Calculated properties

Tl4Ca3Mn2S7 (P3m1) / r²SCAN / calculated density: 5.05 g/cm³ / E_hull (compound itself excluded from the hull): 24 meV atom⁻¹ / cohesive energy Ec: 3.95 eV/atom
Rb2CuTaSe4 (Fddd) / r2SCAN+rVV10 / calculated density: 5.03 g/cm³ / E_hull (compound itself excluded from the hull): 8 meV atom⁻¹ / cohesive energy Ec: 4.22 eV/atom
LaH2 (P-3m1) / r2SCAN+rVV10 / calculated density: 4.92 g/cm³ / E_hull (compound itself excluded from the hull): 350 meV atom⁻¹ / cohesive energy Ec: 3.37 eV/atom / density of states at the Fermi energy: 0.39 per eV per atom [expt.: LaH2 (fcc, Fm-3m): density 5.14 g/cm³]
AcIrB (Cmce) / PBE / calculated density: 11.59 g/cm³ / E_hull (compound itself excluded from the hull): 47 meV atom⁻¹ / cohesive energy Ec: 6.33 eV/atom / density of states at the Fermi energy: 0.39 per eV per atom
beta-SiC / PBEsol / calculated density: 3.215 g/cm³ / mean nearest-neighbour (NN) spacing: 1.888 angstrom / lattice parameter along the a axis: 4.359 angstrom / shortest Si nearest-neighbor distance: 1.888 angstrom [expt.: density 3.17 g/cm³ (β, fcc), a = 4.36 Å (3C, 300 K)]
NaAsSe2 (Cc) / r²SCAN / calculated density: 3.96 g/cm³ / E_hull (compound itself excluded from the hull): -38 meV atom⁻¹ / cohesive energy Ec: 2.90 eV/atom
AgHgSbSe3 (Cmc21) / r2SCAN+rVV10 / calculated density: 7.06 g/cm³ / cohesive energy Ec: 2.63 eV/atom
Y2ZnGe (Amm2) / r²SCAN / calculated density: 5.63 g/cm³ / E_hull (compound itself excluded from the hull): 28 meV atom⁻¹ / cohesive energy Ec: 4.14 eV/atom / density of states at the Fermi energy: 0.50 per eV per atom
Tl2W3Mo3Te6 (P-6) / r²SCAN / calculated density: 8.89 g/cm³ / E_hull (compound itself excluded from the hull): -7 meV atom⁻¹ / cohesive energy Ec: 4.45 eV/atom
Dy2Ni2As (P63/mmc) / r²SCAN / calculated density: 8.67 g/cm³ / E_hull (compound itself excluded from the hull): 100 meV atom⁻¹ / density of states at the Fermi energy: 0.39 per eV per atom
ThPtGaGe2 (I4mm) / r2SCAN+rVV10 / calculated density: 10.98 g/cm³ / cohesive energy Ec: 5.46 eV/atom / density of states at the Fermi energy: 0.30 per eV per atom
α-Na3Hg (P63/mmc) / PBE / calculated density: 3.57 g/cm³ / E_hull (compound itself excluded from the hull): 15 meV atom⁻¹ / cohesive energy Ec: 1.00 eV/atom / density of states at the Fermi energy: 0.41 per eV per atom [expt.: density 3.56 g/cm³ (α, Na3As type, 307 K, X-ray density from lattice parameters)]